First-principles data

| compound | symmetry | method | unit cell volume [Å³] | number of formula units Z | volume per atom [Å³] |
|---|---|---|---|---|---|
| trigonal Ge4Ga4Bi4Se3S | P3m1 | rev-vdW-DF2 | 447.3 | 1 | 27.96 |